Calculated properties

Task: estimate the r2SCAN result for hexagonal CaZn3Al2 (space group P6/mmm).
Answer: ΔE_hull 92 meV per atom, atomization energy per atom 2.49 eV atom⁻¹, density of states at the Fermi energy 0.29 per eV per atom, bare Sommerfeld coefficient 4.08 mJ/(mol K²) and volumetric mass density 4.51 g/cm³

Task: estimate the PBEsol+DMFT result for the (100) surface of tetragonal YRh2B2C (space group I4/mmm) (film 3.7 angstroms in thickness).
Answer: γ 5.052 mJ/(mol K²)

When UCu4Ag (F-43m) is measured, the Sommerfeld coefficient is 310.2 mJ/(mol K²) (from linear specific heat below 0.6 K).
Task: estimate the r2SCAN result for UCu4Ag (space group F-43m).
Answer: ΔE_hull 0.0 meV per atom, atomization energy per atom 3.99 eV atom⁻¹, density of states at the Fermi energy 0.64 per eV per atom, bare Sommerfeld coefficient 9.12 mJ/(mol K²), volumetric mass density 10.93 g/cm³ and formation enthalpy with spin-orbit coupling -0.015 eV atom⁻¹

Q: What does PBEsol+DMFT give for tetragonal MnIr2Al3 (space group P4/mmm) (-3.6% biaxial strain in (110), no Poisson relaxation)?
A: The γ is 28.608 mJ/(mol K²).

Experiment gives Cu0.5Ti0.5 (alloy, amorphous) a Sommerfeld coefficient of 4.24 mJ/(mol K²) (melt-spun ribbon, pulse calorimetry). Experiment gives Ti50Cu50 (amorphous) a density of 6.25 g/cm³.
Task: estimate the r2SCAN result for TiCu (space group P4mm).
Answer: ΔE_hull 40 meV per atom, atomization energy per atom 4.39 eV atom⁻¹, density of states at the Fermi energy 0.62 per eV per atom, bare Sommerfeld coefficient 2.90 mJ/(mol K²) and volumetric mass density 6.51 g/cm³

Q: What does r2SCAN give for trigonal CaMg3Zn8 (space group P3m1)?
A: The ΔE_hull is 20 meV per atom, the atomization energy per atom is 1.78 eV atom⁻¹, the density of states at the Fermi energy is 0.28 per eV per atom, the bare Sommerfeld coefficient is 7.9 mJ/(mol K²) and the volumetric mass density is 5.21 g/cm³.

Q: What does r2SCAN give for tetragonal FeNiPd6 (space group P4/mmm)?
A: The ΔE_hull is 44 meV per atom, the atomization energy per atom is 4.31 eV atom⁻¹, the density of states at the Fermi energy is 0.84 per eV per atom, the bare Sommerfeld coefficient is 15.76 mJ/(mol K²) and the volumetric mass density is 10.97 g/cm³.

Task: estimate the r2SCAN result for tetragonal Cu2MgSnSe4 (copper magnesium tin selenide) (space group P-42m).
Answer: isochoric molar heat capacity at 50 K 72.8 J/(mol K), isochoric molar heat capacity at 100 K 135.2 J/(mol K), isochoric molar heat capacity at 200 K 177.6 J/(mol K), isochoric molar heat capacity at 298 K 188.8 J/(mol K), isochoric molar heat capacity at 600 K 196.8 J/(mol K) and isochoric molar heat capacity at 1000 K 198.4 J/(mol K)